Computed values

r2SCAN predicts that the chalcopyrite NaPN2 (1 0 0) surface has an E_surf of 1.76 J m⁻².
r2SCAN+rVV10 predicts that tetragonal InGaAs2(112) [zincblende (110)] with a cubic Ge(110) overlayer, fit 3 (remark: not checked against measurements) has a valence band discontinuity ΔEv (positive if higher in Ge) of 0.37 eV and a conduction band discontinuity ΔEc (positive if higher in Ge) of 0.50 eV.
r2SCAN+rVV10 predicts that Li3TlTiSe4 [P-43m] has a convex hull distance ΔE_hull of 67 meV atom⁻¹, an energy of cohesion of 3.71 eV per atom, a theoretical density of 3.88 g/cm3 and a SOC-corrected formation energy of -1.143 eV per atom.
r2SCAN+rVV10 with HSE06 band edges predicts that a substitutional F impurity at the O site in C10H14N8O4S2 [No. 14] (site multiplicity 4, Wyckoff letter e, coordinates 0.41 0.54 0.65) has a (+1/-1) level relative to the valence band maximum of 2.65 eV and a (+1/-1) level's depth below the conduction band minimum of 2.33 eV.
r2SCAN predicts that the (110) surface of LiCaMgSiN3 [C2/m] (ending in N over LiCa, from the bulk band edges) has a surface ionization potential (IP) of 3.75 eV.
r2SCAN predicts that ScGaO [P21/c] has an atomic volume of 14.2 Å^3/atom.
r2SCAN gives Ba2CdGa7 [P-4m2] a mean Ba Bader volume of 26.4 Å3, a mean Cd Bader volume of 23.4 Å3 and a mean Ga Bader volume of 22.0 Å3.
PBEsol predicts that In3CuCl4 [No. 121] (remark: without LO-TO splitting) has a top zone-centre optical mode of 235 cm-1.
PBEsol gives CaLaCu2Si4 [No. 38] a wavenumber of the lowest-lying optical phonon at the Brillouin zone centre (negative if imaginary) of 27.20 cm-1.
r2SCAN+rVV10 predicts that C7H8N2OS [No. 14] has a magnitude of e²qQ/h at the S site of 28.9 MHz and a highest NQR transition frequency for S of 16.4 MHz.
HSEsol, of the electrons alone, at long wavelengths gives CaI2Cl4 [No. 74] a real part of the refractive index of 1.803 and a birefringence Δn of 0.605.
r2SCAN predicts that NiRh3B2 [No. 12] has an EFG Vzz (Ni) of -4.47 ×10²¹ V/m², an electric field gradient asymmetry η at the nickel nucleus of 0.00, a magnitude of e²qQ/h at the Ni site of 17.5 MHz and a highest NQR transition frequency for Ni of 8.75 MHz.
r2SCAN+rVV10 gives R-3m Bi(01-12) on Pnma BiF3(100) a shortest nearest-neighbor distance across the interface of 2.95 Å and an interfacial dipole shift of -0.115 eV.
r2SCAN with HSE06 band edges gives ErSb/AlGaSb2(001) (remark: this method failed a lab check: a barrier's change between two contacts on one III–V crystal; this method failed a lab check: a barrier's change between two nitrides or other such compounds on Si or Ge; 4f levels left out) an n-type barrier height of 0.83 eV and a p-type barrier height of 0.02 eV.
HSE06 predicts that H at an interstitial site in kesterite Ag2ZnGeS4 [No. 82] has a (+1/-1) level relative to the valence band maximum of 1.78 eV and a (+1/-1) level's depth below the conduction band minimum of 0.38 eV.
r2SCAN gives Cd3ZnO4 [P-43m] an EFG Vzz (Cd) of 5.74 ×10²¹ V/m², an electric field gradient asymmetry η at the cadmium nucleus of 0.00, an EFG Vzz (Zn) of 0.00 ×10²¹ V/m², an EFG Vzz (O) of 1.56 ×10²¹ V/m², an electric field gradient asymmetry η at the oxygen nucleus of 0.00 and a magnitude of e²qQ/h at the O site of 0.965 MHz.
r2SCAN predicts that NaInTe2 [No. 122] has a clamped-ion permittivity ε∞ computed with the r2SCAN functional of 5.73.
HSE06+D3(BJ) predicts that a sheet of SnAs [R3m] (3 layers) has a computed lowest direct bandgap of 0.896 eV.
B3LYP predicts that GaAl2P3 [No. 44] (+2% strain applied along the [100] axis) has a computed lowest direct bandgap of 3.299 eV.
r2SCAN+rVV10 gives C10H9NO6Zn [No. 2] a C24 of 7.5 GPa, a C25 of -3.2 GPa, a C26 of -6.4 GPa, a C34 of 25.2 GPa, a C35 of 7.0 GPa and a C36 of -2.0 GPa.
HISS gives VCoNi2Si5 [No. 44] a computed bandgap of 0.00 eV.
r2SCAN gives Mg2Pt3Al2 [No. 166] a colour parameter L* of 84, a redness (a*) of -3, a CIELAB b* (+ yellow, − blue) of 8 and a C*ab of 9.
r2SCAN gives Mg6Ir11B6 [No. 47] a colour parameter L* of 74, a redness (a*) of -1, a CIELAB b* (+ yellow, − blue) of 6 and a C*ab of 6.
r2SCAN+U predicts that Cs2CoF4 [No. 139] has a convex hull distance ΔE_hull of 0.0 meV atom⁻¹ and a theoretical density of 5.04 g/cm3.